Calculated properties

tetragonal GaCo₂Sc₅ (I4/mcm) | r2SCAN meta-GGA | electric field gradient (EFG) V_zz at cobalt nuclei -5.65 ×10²¹ V/m² | asymmetry parameter η of the Co EFG tensor 0.17 | magnitude of C_Q(Co) 57.4 MHz | highest Co NQR frequency 12.3 MHz | electric field gradient (EFG) V_zz at gallium nuclei 0.39 ×10²¹ V/m² | asymmetry parameter η of the Ga EFG tensor 0.65
BNH2F2 (Cmc21) | r2SCAN+rVV10 | electric field gradient (EFG) V_zz at boron nuclei -0.46 ×10²¹ V/m² | asymmetry parameter η of the B EFG tensor 0.72 | magnitude of C_Q(B) 0.448 MHz | highest B NQR frequency 0.242 MHz | electric field gradient (EFG) V_zz at nitrogen nuclei 2.22 ×10²¹ V/m² | asymmetry parameter η of the N EFG tensor 0.93